Task: estimate the DFT-PBEsol result for TiCrTc2 (space group Fm-3m).
Answer: volume of the unit cell 215.7 Å³, number of formula units Z 4 and volume per atom 13.48 Å³

Task: estimate the PET-OMAD-S (machine-learned potential) result for barium dicarbide (space group C2/c).
Answer: volume of the unit cell 271.9 Å³, number of formula units Z 4 and volume per atom 22.66 Å³

Task: estimate the PET-MAD-S 1.6 (machine-learned potential) result for CsCl-type InLa (space group Pm-3m).
Answer: volume of the unit cell (2 atoms) 61.03 Å³

Q: What does hybrid DFT (HSE06) give for SnCr2MgO6 (space group R3)?
A: The volume of the unit cell (hexagonal axes) is 310.7 Å³ and the number of atoms in the cell is 30.

Task: estimate the r2SCAN+rVV10 result for IrTe6Cl3 (space group R-3c).
Answer: volume of the unit cell (hexagonal axes, 60 atoms) 1748 Å³ and volume per atom 29.14 Å³

Task: estimate the DFT (r2SCAN) result for Pd7La3Si4 (space group C2/m).
Answer: volume of the unit cell 519.4 Å³ and number of formula units Z 2

Q: What does GFN1-xTB (tight binding) give for Ga5PAs4 (space group R3m)?
A: The volume of the unit cell (hexagonal axes, 30 atoms) is 710.5 Å³.

Task: estimate the HISS result for Rh6La2BC (space group Fm-3m).
Answer: volume of the unit cell (Z = 4) 599.4 Å³ and volume per atom 14.98 Å³

Q: What does HSEsol give for BeCu2SiTe4 (space group I-42m)?
A: The volume of the unit cell is 391.5 Å³, the number of atoms in the cell is 16 and the volume per atom is 24.47 Å³.

Q: What does DFT-PBEsol give for Ti2YLiO6 (space group R3)?
A: The volume of the unit cell (hexagonal axes) is 324.0 Å³ and the number of formula units Z is 3.

Task: estimate the DFT-PBEsol result for BiNiY (space group P63/mmc).
Answer: volume of the unit cell (6 atoms) 129.0 Å³ and volume per atom 21.50 Å³

Task: estimate the vdW-DF result for Ti2N2O (space group Cmc21).
Answer: volume of the unit cell (20 atoms) 339.3 Å³

Task: estimate the DFT (r2SCAN) result for MgCaS2 (space group I41/amd).
Answer: volume of the unit cell 327.8 Å³, number of atoms in the cell 16 and volume per atom 20.49 Å³

Task: estimate the DFT (r2SCAN) result for Y2Ni4ZnP3 (space group P-4m2).
Answer: volume of the unit cell (Z = 1) 142.7 Å³ and volume per atom 14.27 Å³

Q: What does PET-MAD-S 1.6 (machine-learned potential) give for RuSc6Ge2 (space group P-62m)?
A: The volume of the unit cell (9 atoms) is 183.8 Å³.

Q: What does DFT (r2SCAN) give for MgHg2PbTe3S (space group P1)?
A: The volume of the unit cell is 268.5 Å³ and the number of formula units Z is 1.

Task: estimate the DFT (r2SCAN) result for SrHgO2 (space group P2/c).
Answer: volume of the unit cell 150.0 Å³ and number of atoms in the cell 8

Q: What does DFT (LDA) give for NbIn2SbO8 (space group P2)?
A: The volume of the unit cell (12 atoms) is 141.7 Å³.

Task: estimate the DFT (r2SCAN) result for LuCo2Be3 (space group P6/mmm).
Answer: volume of the unit cell (Z = 1) 69.72 Å³

Task: estimate the DFT (r2SCAN) result for WTaS5 (space group C2/c).
Answer: volume of the unit cell 601.1 Å³ and number of atoms in the cell 28

Task: estimate the PET-OMat-S (machine-learned potential) result for Al4GaBN6 (space group P3m1).
Answer: volume of the unit cell 121.1 Å³ and number of formula units Z 1

Q: What does PET-OMAD-S+D3(BJ) (machine-learned potential) give for Al5InSb6 (space group P3m1)?
A: The volume of the unit cell (Z = 1) is 347.7 Å³ and the volume per atom is 28.98 Å³.

Q: What does DFT (r2SCAN) give for Mo5V3 (space group P4/mmm)?
A: The volume of the unit cell (Z = 1) is 117.1 Å³.

Q: What does DFT-PBEsol give for Ga2CoIr2HfTi2 (space group P-4m2)?
A: The volume of the unit cell (8 atoms) is 117.0 Å³.

Task: estimate the PBEsol+D3(BJ) result for GaAl2Sb2As (space group P3m1).
Answer: volume of the unit cell 158.7 Å³ and number of atoms in the cell 6

Task: estimate the r2SCAN+rVV10 result for GaGeSe (space group R-3m).
Answer: volume of the unit cell (hexagonal axes, 18 atoms) 433.3 Å³

Task: estimate the PET-MAD-S 1.6+D3(BJ) (machine-learned potential) result for CuAgF4 (space group P21/c).
Answer: volume of the unit cell (Z = 2) 150.1 Å³

Q: What does DFT (r2SCAN) give for Al2AuTi (space group P4/mmm)?
A: The volume of the unit cell is 62.84 Å³ and the number of formula units Z is 1.

Q: What does DFT-PBEsol give for GaIn3P3Sb (space group Pmm2)?
A: The volume of the unit cell is 207.4 Å³ and the number of formula units Z is 1.

Q: What does vdW-DF-cx give for SrVP2 (space group Cmce)?
A: The volume of the unit cell (Z = 8) is 704.5 Å³.

Task: estimate the r2SCAN+rVV10 result for Sn3Cr12Si (space group Fm-3).
Answer: volume of the unit cell 821.6 Å³ and number of atoms in the cell 64

Task: estimate the rev-vdW-DF2 result for Sn7GeO8 (space group Cm).
Answer: volume of the unit cell 563.0 Å³, number of formula units Z 2 and volume per atom 17.59 Å³